Simulation summary

Task: estimate the DFT (PBEsol) result for Cr2SnC [R3m].
Answer: net moment 0.46 μB/atom

Task: estimate the r2SCAN meta-GGA result for LaAl4Am3O12 [C2, #5].
Answer: net moment 0.30 μB/atom

Task: estimate the r2SCAN meta-GGA result for Fe3Ag3Au2 [P4/mmm, #123] (remark: the magnetic order is undecided).
Answer: net moment 0.00 μB/atom

Task: estimate the r2SCAN meta-GGA result for Sc5Bi3 [Pnma, #62] (remark: the magnetic order is undecided).
Answer: net moment 0.18 μB/atom

Task: estimate the HSE06 hybrid DFT result for FePb2 [P42/mnm, #136] (remark: not the ground state; doubtful: the cell isn't fully relaxed).
Answer: net moment 1.00 μB/atom

Q: What does rVV10 give for Th2S3 (dithorium trisulfide) [Pnma, #62]?
A: The net moment is 0.00 μB/atom.

Q: What does r2SCAN meta-GGA give for HfCo4Ge3 [I4/mmm, #139] (remark: doubtful: it relaxed to a cell whose proportions differ from the given one's by over 8%)?
A: The net moment is 0.48 μB/atom.

Task: estimate the r²SCAN+rVV10 result for C2H8Cl2MnN4O2 [Iba2, #45].
Answer: net moment 0.00 μB/atom

Q: What does r2SCAN meta-GGA give for CuSbSe [Pbcn, #60]?
A: The net moment is 0.00 μB/atom.

Task: estimate the r²SCAN+rVV10 result for Cs2TlRuI6 [R-3].
Answer: net moment 0.00 μB/atom

Q: What does r2SCAN meta-GGA give for VSn2 [Fddd, #70]?
A: The net moment is 0.00 μB/atom.

Task: estimate the r2SCAN meta-GGA result for Cd2V3O8 [C2/m, #12].
Answer: net moment 0.23 μB/atom

Task: estimate the r2SCAN meta-GGA result for SrSc7As4S4 [Cmmm, #65].
Answer: net moment 0.00 μB/atom

Task: estimate the WC result for Mn3Pt [Pm-3m, #221] ((110) biaxial strain, ε∥ = +3%, ε⊥ = 0).
Answer: net moment 0.54 μB/atom

Q: What does vdW-DF-cx give for TiAu2 [I4/mmm, #139]?
A: The net moment is 0.11 μB/atom.

Q: What does r2SCAN meta-GGA give for Na3LiPu3S8 [R-3m, #166]?
A: The net moment is 0.00 μB/atom.

Task: estimate the r2SCAN meta-GGA result for La6ReO12 [R-3, #148].
Answer: net moment 0.05 μB/atom

Task: estimate the DFT (PBEsol) result for oxyvanite (trivanadium pentoxide).
Answer: net moment 0.62 μB/atom

Q: What does HSE06 hybrid DFT give for Ca6La14BeSn7O42 [P1]?
A: The net moment is 0.00 μB/atom.

Q: What does vdW-DF-C09 give for Ni2Co3Pd [P-6m2, #187]?
A: The net moment is 1.14 μB/atom.

Task: estimate the mBEEF result for Cr2OSBr2 [Pmmn, #59] (external pressure of 1 GPa).
Answer: net moment 1.00 μB/atom

Task: estimate the r2SCAN meta-GGA result for GdCrB4 [Pbam, #55].
Answer: net moment 0.00 μB/atom

Task: estimate the PBEsol+U result for BaSrMnWO6 [F-43m, #216].
Answer: net moment 0.50 μB/atom

Task: estimate the r2SCAN meta-GGA result for LaAl4Si3 [P-3m1, #164].
Answer: net moment 0.00 μB/atom